With r2SCAN, we obtain for tetragonal Ga5IrSr (space group P4/mmm, no. 123) a plasma frequency ωp of 4.94 eV, an rms electron group velocity at EF of 7.85 ×10⁵ m/s, a ρλ of 16.5 ×10⁻¹⁶ Ω m², a minimum plasma frequency of 4.56 eV, a Drude plasma energy (maximum over directions) of 5.12 eV and a figure of merit ρλ along the optimal transport axis of 15.1 ×10⁻¹⁶ Ω m².
Calculations on tetragonal GaO4Zn3 (space group I-42m, no. 121) with r2SCAN yield a plasma frequency ωp of 3.99 eV, an rms electron group velocity at EF of 8.70 ×10⁵ m/s, a ρλ of 27.0 ×10⁻¹⁶ Ω m², a minimum plasma frequency of 3.97 eV, a Drude plasma energy (maximum over directions) of 4.00 eV and a figure of merit ρλ along the optimal transport axis of 26.6 ×10⁻¹⁶ Ω m².
Calculations on tetragonal BiMnO4 (space group I41md, no. 109) with r2SCAN+U yield a plasma frequency ωp of 1.51 eV, an rms electron group velocity at EF of 2.83 ×10⁵ m/s, a ρλ of 73.1 ×10⁻¹⁶ Ω m², a minimum plasma frequency of 1.42 eV, a Drude plasma energy (maximum over directions) of 1.69 eV and a figure of merit ρλ along the optimal transport axis of 66.7 ×10⁻¹⁶ Ω m².
Calculations on cubic OY3Zr (space group Pm-3m, no. 221) with r2SCAN yield a plasma frequency ωp of 2.35 eV, an rms electron group velocity at EF of 2.62 ×10⁵ m/s and a ρλ of 24.8 ×10⁻¹⁶ Ω m².
With r2SCAN, we obtain for Ti2Mo2C3 (space group C2/m) a plasma frequency ωp of 4.08 eV, an rms electron group velocity at EF of 3.99 ×10⁵ m/s, a ρλ of 12.6 ×10⁻¹⁶ Ω m², a minimum plasma frequency of 3.81 eV, a Drude plasma energy (maximum over directions) of 4.36 eV and a figure of merit ρλ along the optimal transport axis of 11.7 ×10⁻¹⁶ Ω m².
Calculations on BaNi2Zn9 (space group I41/amd) with r2SCAN yield a plasma frequency ωp of 3.13 eV, an rms electron group velocity at EF of 3.13 ×10⁵ m/s, a ρλ of 17.5 ×10⁻¹⁶ Ω m², a minimum plasma frequency of 2.99 eV, a Drude plasma energy (maximum over directions) of 3.38 eV and a figure of merit ρλ along the optimal transport axis of 15.3 ×10⁻¹⁶ Ω m².
Calculations on monoclinic NSe5Ti4 (space group C2/m, no. 12) with r2SCAN yield a plasma frequency ωp of 2.28 eV, an rms electron group velocity at EF of 2.84 ×10⁵ m/s, a ρλ of 28.9 ×10⁻¹⁶ Ω m², a minimum plasma frequency of 0.94 eV, a Drude plasma energy (maximum over directions) of 3.49 eV and a figure of merit ρλ along the optimal transport axis of 13.1 ×10⁻¹⁶ Ω m².
Calculations on orthorhombic B10Ca2Mn (space group Pbam, no. 55) with r2SCAN yield a plasma frequency ωp of 1.14 eV, an rms electron group velocity at EF of 3.19 ×10⁵ m/s, a ρλ of 132 ×10⁻¹⁶ Ω m², a minimum plasma frequency of 0.87 eV, a Drude plasma energy (maximum over directions) of 1.48 eV and a figure of merit ρλ along the optimal transport axis of 85.0 ×10⁻¹⁶ Ω m².
Calculations on Ti4Fe3Cu (space group P4/mmm) with r2SCAN yield a plasma frequency ωp of 4.16 eV, an rms electron group velocity at EF of 3.53 ×10⁵ m/s, a ρλ of 11.4 ×10⁻¹⁶ Ω m², a minimum plasma frequency of 3.70 eV, a Drude plasma energy (maximum over directions) of 4.37 eV and a figure of merit ρλ along the optimal transport axis of 10.1 ×10⁻¹⁶ Ω m².
Calculations on hexagonal BaGaGe (space group P-6m2, no. 187) with r2SCAN yield a plasma frequency ωp of 3.84 eV, an rms electron group velocity at EF of 6.13 ×10⁵ m/s, a ρλ of 21.2 ×10⁻¹⁶ Ω m², a minimum plasma frequency of 2.32 eV, a Drude plasma energy (maximum over directions) of 4.41 eV and a figure of merit ρλ along the optimal transport axis of 16.5 ×10⁻¹⁶ Ω m².
Calculations on tetragonal Ir4Nb3Ti (space group P4/mmm, no. 123) with r2SCAN yield a plasma frequency ωp of 5.85 eV, an rms electron group velocity at EF of 5.39 ×10⁵ m/s, a ρλ of 8.62 ×10⁻¹⁶ Ω m², a minimum plasma frequency of 4.48 eV, a Drude plasma energy (maximum over directions) of 6.43 eV and a figure of merit ρλ along the optimal transport axis of 7.16 ×10⁻¹⁶ Ω m².
With r2SCAN, we obtain for triclinic Ag5In2Sn2 (space group P-1, no. 2) a plasma frequency ωp of 5.60 eV, an rms electron group velocity at EF of 9.42 ×10⁵ m/s, a ρλ of 15.7 ×10⁻¹⁶ Ω m², a minimum plasma frequency of 4.68 eV, a Drude plasma energy (maximum over directions) of 6.57 eV and a figure of merit ρλ along the optimal transport axis of 11.9 ×10⁻¹⁶ Ω m².
Calculations on tetragonal Pd9Sb2Zn (space group P4/mmm, no. 123) with r2SCAN yield a plasma frequency ωp of 2.01 eV, an rms electron group velocity at EF of 2.92 ×10⁵ m/s, a ρλ of 41.8 ×10⁻¹⁶ Ω m², a minimum plasma frequency of 2.01 eV, a Drude plasma energy (maximum over directions) of 2.02 eV and a figure of merit ρλ along the optimal transport axis of 38.6 ×10⁻¹⁶ Ω m².
Calculations on La2MgCu4Ga3 (space group P-4m2) with r2SCAN yield a plasma frequency ωp of 3.93 eV, an rms electron group velocity at EF of 4.05 ×10⁵ m/s, a ρλ of 14.8 ×10⁻¹⁶ Ω m², a minimum plasma frequency of 3.19 eV, a Drude plasma energy (maximum over directions) of 4.25 eV and a figure of merit ρλ along the optimal transport axis of 12.5 ×10⁻¹⁶ Ω m².
Calculations on trigonal Au7Ba2Ga12 (space group P-3, no. 147) with r2SCAN yield a plasma frequency ωp of 4.09 eV, an rms electron group velocity at EF of 5.91 ×10⁵ m/s, a ρλ of 18.4 ×10⁻¹⁶ Ω m², a minimum plasma frequency of 3.83 eV, a Drude plasma energy (maximum over directions) of 4.56 eV and a figure of merit ρλ along the optimal transport axis of 15.1 ×10⁻¹⁶ Ω m².
With r2SCAN, we obtain for monoclinic PdTaTi3 (space group C2/m, no. 12) a plasma frequency ωp of 3.02 eV, an rms electron group velocity at EF of 2.73 ×10⁵ m/s, a ρλ of 15.3 ×10⁻¹⁶ Ω m², a minimum plasma frequency of 2.23 eV, a Drude plasma energy (maximum over directions) of 3.91 eV and a figure of merit ρλ along the optimal transport axis of 9.04 ×10⁻¹⁶ Ω m².
With r2SCAN, we obtain for cubic ErInPt4 (space group F-43m, no. 216) a plasma frequency ωp of 3.79 eV, an rms electron group velocity at EF of 4.09 ×10⁵ m/s and a ρλ of 14.5 ×10⁻¹⁶ Ω m².
With r2SCAN, we obtain for triclinic Au2Pd4Sn (space group P1, no. 1) a plasma frequency ωp of 4.34 eV, an rms electron group velocity at EF of 6.15 ×10⁵ m/s, a ρλ of 17.1 ×10⁻¹⁶ Ω m², a minimum plasma frequency of 3.73 eV, a Drude plasma energy (maximum over directions) of 5.14 eV and a figure of merit ρλ along the optimal transport axis of 13.2 ×10⁻¹⁶ Ω m².
Calculations on orthorhombic Rh5SnTi2 (space group Pbam, no. 55) with r2SCAN yield a plasma frequency ωp of 2.76 eV, an rms electron group velocity at EF of 3.38 ×10⁵ m/s, a ρλ of 22.6 ×10⁻¹⁶ Ω m², a minimum plasma frequency of 1.92 eV, a Drude plasma energy (maximum over directions) of 3.38 eV and a figure of merit ρλ along the optimal transport axis of 15.1 ×10⁻¹⁶ Ω m².
With r2SCAN, we obtain for tetragonal AuBaGa2Zn (space group I-4m2, no. 119) a plasma frequency ωp of 4.86 eV, an rms electron group velocity at EF of 6.05 ×10⁵ m/s, a ρλ of 14.4 ×10⁻¹⁶ Ω m², a minimum plasma frequency of 4.65 eV, a Drude plasma energy (maximum over directions) of 4.96 eV and a figure of merit ρλ along the optimal transport axis of 13.0 ×10⁻¹⁶ Ω m².
Calculations on Y2PtIn8 (space group P4/mmm) with r2SCAN yield a plasma frequency ωp of 4.80 eV, an rms electron group velocity at EF of 7.61 ×10⁵ m/s, a ρλ of 17.3 ×10⁻¹⁶ Ω m², a minimum plasma frequency of 3.48 eV, a Drude plasma energy (maximum over directions) of 5.34 eV and a figure of merit ρλ along the optimal transport axis of 14.3 ×10⁻¹⁶ Ω m².
Calculations on Ru2GeSb (space group Pmc21) with r2SCAN yield a plasma frequency ωp of 2.31 eV, an rms electron group velocity at EF of 3.47 ×10⁵ m/s, a ρλ of 32.2 ×10⁻¹⁶ Ω m², a minimum plasma frequency of 1.42 eV, a Drude plasma energy (maximum over directions) of 3.33 eV and a figure of merit ρλ along the optimal transport axis of 15.8 ×10⁻¹⁶ Ω m².
Calculations on IrHgIn3 (space group Pm-3m) with r2SCAN yield a plasma frequency ωp of 2.80 eV, an rms electron group velocity at EF of 5.84 ×10⁵ m/s and a ρλ of 43.8 ×10⁻¹⁶ Ω m².
With r2SCAN, we obtain for monoclinic Cu2La4N (space group C2/m, no. 12) a plasma frequency ωp of 2.61 eV, an rms electron group velocity at EF of 3.19 ×10⁵ m/s, a ρλ of 24.7 ×10⁻¹⁶ Ω m², a minimum plasma frequency of 2.46 eV, a Drude plasma energy (maximum over directions) of 2.85 eV and a figure of merit ρλ along the optimal transport axis of 20.4 ×10⁻¹⁶ Ω m².
With r2SCAN+rVV10, we obtain for monoclinic Co3RhSe8 (space group C2/m, no. 12) a plasma frequency ωp of 3.75 eV, an rms electron group velocity at EF of 3.96 ×10⁵ m/s, a ρλ of 15.4 ×10⁻¹⁶ Ω m², a minimum plasma frequency of 2.86 eV, a Drude plasma energy (maximum over directions) of 4.16 eV and a figure of merit ρλ along the optimal transport axis of 12.6 ×10⁻¹⁶ Ω m².
Calculations on tetragonal Ir6RuW (space group P4/mmm, no. 123) with r2SCAN yield a plasma frequency ωp of 6.41 eV, an rms electron group velocity at EF of 5.21 ×10⁵ m/s, a ρλ of 6.64 ×10⁻¹⁶ Ω m², a minimum plasma frequency of 6.09 eV, a Drude plasma energy (maximum over directions) of 6.56 eV and a figure of merit ρλ along the optimal transport axis of 6.52 ×10⁻¹⁶ Ω m².
With r2SCAN, we obtain for tetragonal Ba5BiGa2 (space group I4/mcm, no. 140) a plasma frequency ωp of 1.74 eV, an rms electron group velocity at EF of 3.29 ×10⁵ m/s, a ρλ of 56.7 ×10⁻¹⁶ Ω m², a minimum plasma frequency of 1.01 eV, a Drude plasma energy (maximum over directions) of 2.01 eV and a figure of merit ρλ along the optimal transport axis of 43.0 ×10⁻¹⁶ Ω m².
Calculations on Zr2ZnGe2 (space group C2/m) with r2SCAN yield a plasma frequency ωp of 2.06 eV, an rms electron group velocity at EF of 3.56 ×10⁵ m/s, a ρλ of 46.9 ×10⁻¹⁶ Ω m², a minimum plasma frequency of 1.67 eV, a Drude plasma energy (maximum over directions) of 2.43 eV and a figure of merit ρλ along the optimal transport axis of 34.2 ×10⁻¹⁶ Ω m².
With r2SCAN+rVV10, we obtain for rhombohedral AmCsS2 (space group R-3m, no. 166) a plasma frequency ωp of 1.29 eV, an rms electron group velocity at EF of 1.75 ×10⁵ m/s, a ρλ of 61.1 ×10⁻¹⁶ Ω m², a minimum plasma frequency of 0.30 eV, a Drude plasma energy (maximum over directions) of 1.57 eV and a figure of merit ρλ along the optimal transport axis of 42.4 ×10⁻¹⁶ Ω m².
With r2SCAN+U, we obtain for orthorhombic Ca8Mn6O23Ti2 (space group Pmm2, no. 25) a plasma frequency ωp of 1.98 eV, an rms electron group velocity at EF of 6.91 ×10⁵ m/s, a ρλ of 90.5 ×10⁻¹⁶ Ω m², a minimum plasma frequency of 0.49 eV, a Drude plasma energy (maximum over directions) of 2.89 eV and a figure of merit ρλ along the optimal transport axis of 45.0 ×10⁻¹⁶ Ω m².
Calculations on hexagonal Rh3SbSr2 (space group P63/mmc, no. 194) with r2SCAN yield a plasma frequency ωp of 2.79 eV, an rms electron group velocity at EF of 3.14 ×10⁵ m/s, a ρλ of 21.9 ×10⁻¹⁶ Ω m², a minimum plasma frequency of 2.49 eV, a Drude plasma energy (maximum over directions) of 3.32 eV and a figure of merit ρλ along the optimal transport axis of 15.7 ×10⁻¹⁶ Ω m².
Calculations on VCr3 (space group Immm) with r2SCAN yield a plasma frequency ωp of 4.38 eV, an rms electron group velocity at EF of 3.86 ×10⁵ m/s, a ρλ of 11.1 ×10⁻¹⁶ Ω m², a minimum plasma frequency of 3.50 eV, a Drude plasma energy (maximum over directions) of 5.48 eV and a figure of merit ρλ along the optimal transport axis of 6.86 ×10⁻¹⁶ Ω m².